optB86b-vdW gives InIrMgZr (space group F-43m) a cell volume of 286.7 Å³ and a number of atoms in the cell of 16.
r2SCAN predicts that O2Pb3Sr9 (space group P-3m1) has a cell volume (Z = 1) of 434.4 Å³.
r2SCAN predicts that Ca16CuO32Si7 (space group P1) has a cell volume of 692.2 Å³ and a number of atoms in the cell of 56.
r2SCAN gives Y2PtGa2 (space group C2/m) a cell volume of 427.1 Å³ and a number of atoms in the cell of 20.
PBEsol gives AlGaInN3 (space group Cm) a cell volume (Z = 2) of 147.1 Å³.
PET-OMat-S (machine-learned potential) predicts that ordered FeAsTe0.25Se0.75 (space group P1) has a cell volume of 198.9 Å³ and a number of atoms in the cell of 12.
PBEsol predicts that S4SiSr2 (space group P2_1/m) has a cell volume (Z = 2) of 331.1 Å³.
r²SCAN+U gives CaF6U (space group Amm2) a cell volume (16 atoms) of 200.6 Å³.